DFT results

- Sr2ZnHfS5 in Cmc21: r2SCAN meta-GGA 3d orbital population per Zn atom (occupied states) 10, mean energy of the filled zinc 3d states measured from the valence band edge -6.09 eV, 5d orbital population per Hf atom (occupied states) 2.6, 3p orbital population per S atom (occupied states) 5.1, mean energy of the filled sulfur 3p states measured from the valence band edge -2.10 eV
- GaSn2Ti5 in No. 140: r2SCAN meta-GGA N(E_F) 0.91 per eV per atom
- calomel (ClHg): HSEsol cell parameter a 4.477 angstrom, c 10.945 angstrom [experimental value: a = 4.45, c = 10.89 Å (calomel, tetragonal)]
- GdMoO4F in P21/c: r2SCAN meta-GGA shear modulus μ 36 GPa, elastic modulus 96 GPa
- AgLaS2SrTe in No. 63: r2SCAN+rVV10 conduction-band effective mass along a 0.51 m_0, electron mass parallel to the c-axis 1.2 m_0, electron effective mass along b 3.1 m_0
- Al5As2P2Sb in No. 160: r2SCAN meta-GGA volume per atom 23.1 Å³/atom
- CoGeNi2 in No. 139: r2SCAN meta-GGA ΔH_f -0.12 eV atom⁻¹
- La2RuRh3Si4 in P-4m2: r2SCAN meta-GGA La 5d PDOS at E_F (states/eV/La atom) 0.54, La 4f PDOS at E_F (states/eV/La atom) 0.066, Ru 4d PDOS at E_F (states/eV/Ru atom) 0.40, Rh 4d PDOS at E_F (states/eV/Rh atom) 0.29, Si 3p PDOS at E_F (states/eV/Si atom) 0.20